Simulation summary

Within r2SCAN+U, NaLi2Ni(CO3)(PO4) [P21] is found to have an energy of the lowest non-altermagnetic order relative to the lowest altermagnetic order of -3.7 meV per magnetic atom.